Simulation summary

According to r2SCAN, Ca1 In1 La1 Li1 (F-43m) has a unit cell volume (Z = 4) of 473.6 Å³.